DFT results

Calculations on Ga₆InSb₅As₂ (R3m) with PET-MAD-S 1.6 (machine-learned potential) yield a unit cell volume (hexagonal axes) of 1174 Å³ and a number of atoms in the cell of 42.
With DFT (r2SCAN), we obtain for Ti2CuSb3 (P-4m2) a unit cell volume (Z = 1) of 118.6 Å³.
Calculations on Nb₂ZrCN₂ (P3̄m1) with DFT-PBE yield a unit cell volume of 68.41 Å³ and a number of formula units Z of 1.
Calculations on Na3LiH4Se4 (P1) with PET-MAD-S 1.6+D3(BJ) (machine-learned potential) (remark: doubtful) yield a unit cell volume (12 atoms) of 263.3 Å³.
Calculations on BaNa₂NI (P4/mmm) with PET-OMat-S (machine-learned potential) yield a unit cell volume (Z = 1) of 136.6 Å³.
With r2SCAN+U+rVV10, we obtain for MnPbTl₂Cl₈ (P2/m) a unit cell volume of 337.1 Å³ and a number of atoms in the cell of 12.
With DFT (r2SCAN), we obtain for Ta3B2 (P4/mbm) a unit cell volume of 125.6 Å³ and a number of atoms in the cell of 10.
With DFT (r2SCAN), we obtain for ZrLi₂F₆ (P3̄1m) a unit cell volume (9 atoms) of 98.53 Å³ and a volume per atom of 10.95 Å³.